First-principles data

r2SCAN run on Sn7Pd2La3 (space group Cmmm, #65) finished: cell volume V = 626.6 Å³, number of atoms in the cell = 24